Calculated properties

Compound & Space group & System & Method & Cell volume per atom [A^3/atom] \\
\hline
BiInO$_4$ & #65 & -1.5% (001) biaxial strain & SevenNet-l3i5 (machine-learned potential) & 13.7 \\